Formula & Symmetry & Case & Method & Result \\
\hline
Lu$_2$Ru$_{1.75}$Ti$_{0.25}$O$_7$ & Fd-3m & random-alloy phase & DFT (r2SCAN) & mixing energy 3.8 meV/atom; interaction parameter Ω 0.192 eV per shared site; net spin magnetization 0.00 μB per atom; density 8.53 g/cm³; V/V$_{Vegard}$ − 1 0.0 % \\
intermetallic CaScTiIr$_2$ & I-4m2 & - & DFT (r2SCAN) & resistivity × MFP, worst axis 25.9 ×10⁻¹⁶ Ω m² \\